Simulation summary

tetragonal ZnPt<sub>2</sub>Mg (P4/mmm); r2SCAN meta-GGA; avg. Bader vol. (Mg) 4.9 Å^3; avg. Bader vol. (Pt) 21.3 Å^3; avg. Bader vol. (Zn) 11.2 Å^3
AgGeNbO5 (C2/c); r2SCAN meta-GGA; avg. Bader vol. (Ag) 18.8 Å^3; avg. Bader vol. (Ge) 7.8 Å^3; avg. Bader vol. (Nb) 8.8 Å^3; avg. Bader vol. (O) 13.9 Å^3
orthorhombic GaZn<sub>2</sub>PdMg (Cmcm); r2SCAN meta-GGA; avg. Bader vol. (Mg) 6.4 Å^3; avg. Bader vol. (Pd) 22.1 Å^3; avg. Bader vol. (Zn) 15.6 Å^3; avg. Bader vol. (Ga) 20.4 Å^3
monoclinic MnCuKCl<sub>5</sub> (C2/c); r2SCAN+U+rVV10; avg. Bader vol. (K) 20.9 Å^3; avg. Bader vol. (Cu) 13.7 Å^3; avg. Bader vol. (Mn) 11.0 Å^3; avg. Bader vol. (Cl) 30.2 Å^3